DFT results

[r²SCAN] BaBi2O6 (barium bismuth oxide) (space group Fddd, No. 70), (0 1 0)-oriented surface, BaBi2O6-terminated, with BaBi2O6 beneath: filled surface states above valence top = 0.12 eV, tensile surface stress averaged over directions = 0.5 N/m
[r²SCAN] Rb2ZnH4 (rubidium zinc hydride) (space group Pnma, No. 62), (1 0 0)-oriented surface, Rb-terminated, with H beneath: filled surface states above valence top = 0.15 eV, tensile surface stress averaged over directions = 0.1 N/m
[r²SCAN] Cs3(B12H12)Br (space group R-3m, No. 166), (11-20)-oriented surface, terminated by half a layer of Cs, with 2 H beneath: filled surface states above valence top = 0.14 eV, tensile surface stress averaged over directions = 0.0 N/m